Computed values

Formula & Symmetry & Case & Functional & Lattice thermal conductivity within one 100 nm grain (a) [W/(m K)] \\
\hline
FeH₂P₂O₇ & C2/c & at 600 kelvin & r2SCAN+U & 1.9 \\